Simulation summary

With DFT-r2SCAN, we obtain for Rh$_{4}$MgCu$_{2}$S$_{8}$ (R$\bar{3}$m) a copper electric field gradient (V$_{zz}$) of -2.06 ×10²¹ V/m², a (V$_{xx}$ − V$_{yy}$)/V$_{zz}$ at the Cu site of 0.00, a Cu quadrupolar coupling constant C$_{Q}$ (absolute value) of 10.9 MHz, a frequency of the uppermost Cu NQR line of 5.47 MHz, a magnesium electric field gradient (V$_{zz}$) of -1.82 ×10²¹ V/m² and a (V$_{xx}$ − V$_{yy}$)/V$_{zz}$ at the Mg site of 0.00.

With HSE06 + spin-orbit coupling, we obtain for the GaAs$_{0.875}$Sb$_{0.125}$–Al$_{0.1875}$Ga$_{0.8125}$As heterointerface (substrate: GaAs(001)) a conduction-band offset (Al$_{0.1875}$Ga$_{0.8125}$As minus GaAs$_{0.875}$Sb$_{0.125}$) of 0.154 eV, a valence-band offset (GaAs$_{0.875}$Sb$_{0.125}$ minus Al$_{0.1875}$Ga$_{0.8125}$As) of 0.323 eV, a theoretical band gap E$_{g}$ of GaAs$_{0.875}$Sb$_{0.125}$ of 1.06 eV and a theoretical band gap E$_{g}$ of Al$_{0.1875}$Ga$_{0.8125}$As of 1.53 eV.

Calculations on Ir$_{3}$Fe$_{13}$ (P4/mmm) with DFT-PBEsol yield a bulk modulus B$_{0}$ of 212 GPa.

With DFT-HSE06, we obtain for Fe$_{3}$Sr$_{2}$O$_{3}$S$_{2}$ (Pbam) a theoretical minimum direct energy gap of 3.12 eV.

Calculations on Pd$_{2}$MnNa$_{2}$O$_{6}$ (C2/m) with r2SCAN+U yield an effective electron mass along a* of 1.4 m_0, a conduction-band effective mass along b of 1.6 m_0 and an electron effective mass along [001] of 2.9 m_0.

Calculations on TiZrMg$_{2}$N$_{4}$ (P2/m) with r2SCAN shifted to the HSE06 gap yield a RI (589 nm, ⊥ bc plane) of 2.90, a refractive index along the c axis at 589 nm of 3.34 and a refractive index n along [010] at λ = 589 nm of 3.36.

With DFT-HSE06, we obtain for Ti3Nb2Cr2 (C2/m) (on the lattice of Ti3Nb2Mo2) a DOS within ~0.2 eV of E$_{F}$ of 0.858 states/eV per atom.

Calculations on SnCaGeCl$_{6}$ (P4$_{2}$nm) with r2SCAN+rVV10 yield a theoretical minimum direct energy gap of 3.13 eV and a theoretical band gap including spin-orbit coupling of 2.99 eV.

With DFT-HSE06, we obtain for BiMgCaI (P$\bar{3}$m1) a theoretical energy band gap of 1.9 eV.

With DFT-PBEsol, we obtain for InIrRuHf (F$\bar{4}$3m) a volume of 16 A^3/atom.

Calculations on AlS (P6$_{3}$/mmc) (temperature: 300, carriers: holes, doping: 19) with phonons at Γ and the response to a field (r2SCAN+rVV10) yield a static dielectric constant ε$_{s}$ (AMSET input) of 7.2 and an effective polar phonon energy of 55 meV.

With TM, we obtain for Sn$_{5}$Si$_{4}$C$_{3}$ (Pm) (remark: doubtful: it includes the strain energy of another functional's geometry) an enthalpy of formation of 0.5 eV atom⁻¹.

With DFT-r2SCAN, we obtain for Zn$_{3}$Pt$_{13}$ (Amm2) a ρ × λ (worst axis) of 10.8 ×10⁻¹⁶ Ω m².

Calculations on a substitutional Te impurity at the I site in BiSr$_{4}$I$_{5}$ (C2/m) (Wyck. 4i, x/a = 0.33, y/b = 0, z/c = 0.15) with r2SCAN+rVV10 with HSE06 band edges (remark: further charges may be stable) yield an emission linewidth at 300 K for electron capture by the 0 charge state of 0.30 eV.

With DFT-r2SCAN, we obtain for Au$_{4}$La$_{2}$Ge$_{3}$Sb (P$\bar{4}$m2) a Sb 5p contribution to N(E$_{F}$) in states per eV per Sb atom of 0.33.

With DFT-HSE06, we obtain for In5Sn2Bi (Pbam) a theoretical energy band gap of 0.0 eV.

With r2SCAN+U, we obtain for a chemically disordered alloy of CaV$_{0.125}$Sn$_{0.875}$O$_{3}$ (Pnma) a mixing energy of 9.0 meV atom⁻¹, a regular solution parameter Ω of 0.410 eV per shared site, a crystal density of 5.40 g/cm³ and a relative excess volume V^E/V$_{Vegard}$ of 0.2 %.

With r2SCAN+rVV10, we obtain for cotunnite-type PbBr2 (Pnma) an enthalpy of formation of -1.1 eV atom⁻¹. As measured, PbBr2 (Pnma) has a formation enthalpy of -277.4 kJ/mol (298 K).

With r2SCAN+rVV10 shifted to the HSE06 gap, we obtain for H$_{8}$O$_{8}$P$_{2}$ (Pccn) an absorption threshold for vertical transitions at α = 1 μm⁻¹ of 7.85 eV, a theoretical absorption onset energy minus bandgap of 0.40 eV, an absorption threshold for vertical transitions at α = 10 μm⁻¹ of 7.90 eV, a direct absorption coefficient at 589 nm of 0.00 per μm and an ideal solar cell efficiency for a 0.5 μm thick absorber with direct absorption only of 0.0 %.

Calculations on PbAg$_{2}$SiS$_{2}$Se$_{2}$ (C2) with DFT-PBEsol yield a transverse sound velocity v$_{t}$ of the polycrystalline aggregate of 1.474 km s⁻¹ and an elastic Debye temperature θ$_{D}$ of 174.3 K.

Calculations on GdYN2 (R-3m) with DFT-r2SCAN yield an enthalpy of formation of -1.9 eV atom⁻¹.

Calculations on Rb2TcI2Br4 (C2/m) with r2SCAN+rVV10 shifted to the HSE06 gap yield a theoretical absorption onset energy minus bandgap of 0.23 eV, an absorption threshold for vertical transitions at α = 10 μm⁻¹ of 2.63 eV, a direct absorption coefficient at 589 nm of 0.00 per μm and an ideal solar cell efficiency for a 0.5 μm thick absorber with direct absorption only of 11.0 %.

With DFT-r2SCAN, we obtain for RbTa$_{3}$O$_{12}$Se$_{2}$ (P$\bar{3}$m1) an E above hull of 0.0 meV atom⁻¹, a cohesive energy per atom of 5.85 eV atom⁻¹, a crystal density of 5.93 g/cm³ and an energy of formation including the spin-orbit interaction of -2.309 eV atom⁻¹.

Calculations on CaN2Cl2 (C2/m) (+2.4% biaxial strain in the (001) plane, other dimensions held) with DD-r2SCANH yield a theoretical direct gap E$_{g}$,dir of 10.10 eV.